Crystal  Symmetry  Theory  Result
LiCu$_{8}$Al$_{27}$As$_{18}$Se$_{18}$  P$\bar{4}$m2, tetragonal  r2SCANh  cell volume (72 atoms) 1601 Å³
ScZnAlSn  Pmmm, orthorhombic  HSE12s  unit cell volume (Z = 1) 75.90 Å³
VCuCd$_{2}$  P4/mmm, tetragonal  LDA  unit cell volume (4 atoms) 62.47 Å³
GeSb$_{2}$Se$_{5}$  P2$_{1}$/c, monoclinic  r2SCAN+rVV10  conventional cell volume 1818 Å³; number of formula units Z 8
Y2Sc2AlIn3N8  P2  r2SCAN  unit cell volume 198.4 Å³; number of formula units Z 1
Fe$_{4}$SeTe$_{3}$  P4mm, tetragonal  vdW-DF-cx  volume of the conventional unit cell 161.2 Å³; number of formula units Z 1; volume per atom 20.15 Å³
HgZnS2  P3m1  LDA  unit cell volume 85.04 Å³; number of atoms in the cell 4
NdBi$_{2}$  Cmcm, orthorhombic  r2SCAN+rVV10  cell volume V (Z = 4) 366.8 Å³; volume per atom 30.57 Å³
RbN3  P4/mmm  r2SCAN  cell volume V (Z = 1) 77.93 Å³
TiV$_{2}$Se$_{4}$  Fdd2, orthorhombic  r2SCAN  volume of the unit cell (56 atoms) 1127 Å³
Ta$_{2}$RuN$_{3}$  P$\bar{6}$, hexagonal  PBEsol  volume of the unit cell 66.55 Å³; number of formula units Z 1; volume per atom 11.09 Å³
Sc2RuAl  Fm-3m  r2SCAN+rVV10  cell volume 281.0 Å³; number of atoms in the cell 16
TlAg3S2  P-3m1  r2SCAN  cell volume V 154.1 Å³; number of formula units Z 1
Rb$_{2}$AgInBr$_{6}$  Fm$\bar{3}$m, cubic  r2SCAN+rVV10  unit cell volume (Z = 4) 1291 Å³
Cu$_{6}$InSn  P$\bar{6}$m2, hexagonal  r2SCAN+SOC  cell volume V (Z = 1) 111.5 Å³
ordered Bi$_{2}$SSe$_{0.5}$Te$_{1.5}$  Imm2, orthorhombic  PBEsol  unit cell volume (20 atoms) 591.4 Å³; volume per atom 29.57 Å³
Sr$_{3}$In$_{2}$Ge$_{3}$O$_{12}$ garnet  -  r2SCAN+rVV10  unit-cell volume (Z = 8) 2125 Å³
ZrVSiGe  Pmm2  PET-OMat-S (machine-learned potential)  unit cell volume 66.72 Å³; number of formula units Z 1
In2Ga3As3S3  Pmm2  HSE06  cell volume (Z = 1) 277.3 Å³
Ba$_{2}$LaCu$_{3}$O$_{6}$  P4/mmm, tetragonal  PBEsol  cell volume V 181.1 Å³; number of formula units Z 1; volume per atom 15.10 Å³
D023 TiAl3  I4/mmm  optB86b-vdW  conventional cell volume (16 atoms) 250.6 Å³; volume per atom 15.66 Å³
BeAg2SnSe4  I-42m  PBEsol  unit cell volume 381.2 Å³; number of formula units Z 2
FeIr$_{2}$Cu  R$\bar{3}$m, rhombohedral  r2SCAN  volume of the unit cell (hexagonal axes) 159.0 Å³; number of atoms in the cell 12
CeZnCd  P63/mmc  PBEsol  unit cell volume (6 atoms) 127.5 Å³; volume per atom 21.24 Å³